First-principles data

Mg4SnB2 (Cm) | r²SCAN | unit cell volume: 1870 Å³ | number of atoms in the cell: 112 | volume per atom: 16.70 Å³
Ta3Ti3In2 (I4mm) | r²SCAN | unit cell volume: 293.9 Å³ | number of formula units Z: 2
TlTe₂ (P3̄m1, trigonal) | GGA-PBEsol | unit cell volume (Z = 1): 91.80 Å³
CoNiAgCu (Pmm2) | LDA | unit cell volume: 47.30 Å³ | number of atoms in the cell: 4 | volume per atom: 11.82 Å³
Sr₂MnReO₆ (P2₁/c, monoclinic) | r2SCAN+rVV10 | unit cell volume: 247.6 Å³ | number of atoms in the cell: 20 | volume per atom: 12.38 Å³
EuAsO₄ (Cmcm, orthorhombic) | r²SCAN | unit cell volume (Z = 4): 355.0 Å³ | volume per atom: 14.79 Å³
TiMo3CN3 (P3m1) | GGA-PBE | unit cell volume (Z = 2): 162.5 Å³
HfCl₄ (P2/c, monoclinic) | PET-OMat-S+D3(BJ) (machine-learned potential) | unit cell volume: 274.0 Å³ | number of atoms in the cell: 10
Cs₂WSe₄ (Pnma, orthorhombic) | r2SCAN+rVV10 | unit cell volume: 1011 Å³ | number of atoms in the cell: 28 | volume per atom: 36.11 Å³
Ir5Rh4 (I4/mmm) | GGA-PBEsol | unit cell volume: 248.2 Å³ | number of formula units Z: 2 | volume per atom: 13.79 Å³
Ti₃VRu₄ (P4/mmm, tetragonal) | MACE-MPA-0 (machine-learned potential) | unit cell volume (8 atoms): 114.7 Å³ | volume per atom: 14.34 Å³
CBr₂Se₄ (Pna2₁, orthorhombic) | r2SCAN+rVV10 | unit cell volume (Z = 4): 744.9 Å³
CuAl₄ (I4/mmm, tetragonal) | PBE+D4 | unit cell volume (Z = 2): 146.8 Å³ | volume per atom: 14.68 Å³
YPaO₄ (I4₁/amd, tetragonal) | r2SCAN+rVV10 | unit cell volume: 306.2 Å³ | number of atoms in the cell: 24
ScZnGaO₄ (R3m, rhombohedral) | LDA | unit cell volume (hexagonal axes): 229.9 Å³ | number of atoms in the cell: 21
Au5Pt (P-62m) | r2SCAN+SOC | unit cell volume (6 atoms): 102.0 Å³
RbMgNpBr₆ (P3̄1c, trigonal) | r2SCAN+rVV10 | unit cell volume (Z = 2): 654.3 Å³ | volume per atom: 36.35 Å³
SrCaMg4Ga2Sn2 (Amm2) | HSE06 | unit cell volume (20 atoms): 508.6 Å³
BaSc₂Hf₄Se₁₂ (P3̄1m, trigonal) | r2SCAN+rVV10 | unit cell volume (19 atoms): 525.0 Å³
ZrBrCl (P4/nmm, tetragonal) | GGA-PBE | unit cell volume: 138.9 Å³ | number of formula units Z: 2
Cd₂TeS (Pna2₁, orthorhombic) | r2SCAN+rVV10 | unit cell volume (16 atoms): 471.0 Å³
Mg₄SnGe (P4/mmm, tetragonal) | GGA-PBE | unit cell volume: 146.5 Å³ | number of formula units Z: 1 | volume per atom: 24.42 Å³
CrNbCl₆ (C2, monoclinic) | r2SCAN+U+rVV10 | unit cell volume: 397.1 Å³ | number of atoms in the cell: 16
GeBi₃SbS₇ (P3m1, trigonal) | rVV10 | unit cell volume: 306.0 Å³ | number of formula units Z: 1